r²SCAN run on Y4CTe2 in C2/m, no. 12 finished: cell volume = 351.6 Å³, number of atoms in the cell = 14
HSE06+D3 run on CaPb15O16 in Cm finished: cell volume (Z = 2) = 1167 Å³